* BaC2O4·2H2O (space group P21/c): r2SCAN+rVV10 energy above hull 29 meV/atom, cohesive energy 4.97 eV/atom, density 3.17 g/cm³
* Ag₃AsSe₄ (space group P4̄3m, No. 215): HSEsol theoretical band gap 0.0 eV
* Th₆AsP₂S₃ (space group C2/m, No. 12): r2SCAN interband ε2 (0.5 eV) 40, interband ε2 (0.75 eV) 47, interband ε2 (1 eV) 24, interband ε2 (1.25 eV) 12, interband ε2 (1.5 eV) 6.7, interband ε2 (2 eV) 4.1
* Sc₅MgZr₂ (space group P1̄, No. 2): r2SCAN nearest neighbours (Sc–Zr) 2.94 Å, nearest neighbours (Sc–Mg) 3.05 Å, nearest neighbours (Sc–Sc) 3.05 Å
* GeAsSe (space group Pnna), Br on Se's site: r2SCAN+rVV10 with HSE06 band edges (remark: further charges may be stable) zero phonon line (hole capture at charge -1) 1.49 eV, relaxation energy (hole capture at charge -1) 0.26 eV, mean phonon energy (hole capture at charge -1) 18 meV, classical barrier to nonradiative capture (hole capture at charge -1) 1.47 eV, emission peak if radiative (hole capture at charge -1) 1.23 eV, emission width at 300 K (hole capture at charge -1) 0.28 eV
* Cs₄Li₃AgTi₂Te₈ (space group C2, No. 5), (001) in-plane biaxial strain of -2%: PBEsol volume 34 Å³ per atom
* Cu2O (space group Pn-3m), vacancy of Cu next to a vacancy of Cu: HSE06 (remark: the host may rearrange around v_Cu–v_Cu(-1)) binding energy (positive if they attract) (Fermi level at mid-gap) -0.40 eV
* HfZr₂CrC₄ (space group P1̄, No. 2), P1̄ ordering: PBEsol+DMFT theoretical band gap 0.0 eV
* β-PbF₂: vdW-DF2 isotropic shear modulus 21.9 GPa, isotropic Young's modulus 58.9 GPa, isotropic Poisson's ratio 0.348, elastic constant C11 98.1 GPa, elastic constant C12 48.2 GPa, elastic constant C13 48.2 GPa; vs observed: shear modulus 22.43 GPa (fluorite, 298 K, Hill average of single-crystal elastic constants, resonance), Young's modulus 60.6 GPa (β), Poisson's ratio 0.334 (fluorite, single crystal, 298 K, Hill average of single-crystal constants, resonance), C11 88.8 GPa (cubic, single crystal, 300 K), C12 47.2 GPa (cubic, single crystal, 300 K)
* CaMg₂P₂ (space group P3̄m1, No. 164): LDA lowest optical phonon at the zone centre (negative if imaginary) 168.8 cm⁻¹
* La₃CdAlS₇ (space group P6₃, No. 173): r2SCAN magnetic moment 0.0 μB per atom
* EuYbH2I2 (space group P4mm): r2SCAN+rVV10 site moments (Eu) 6.68 μB
* Mg2TaAlB8 (space group P6/mmm): r2SCAN states at the Fermi level 0.16 per eV per atom
* CaAlGeN3 (space group P21): r2SCAN formation energy -1.1 eV per atom
* YInSe3 (space group P3m1), at 600 K: r2SCAN+rVV10 frequency below which heat is carried in 100 nm grains (50%) 48 cm-1, frequency below which heat is carried in 100 nm grains (90%) 81 cm-1
* BaPd₂Se₄(010) surface (space group P2₁/m, No. 11), top layer a half-occupied layer of PdSe₂, then BaPdSe₂, from the bulk band edges: HSE06 surface electron affinity 4.5 eV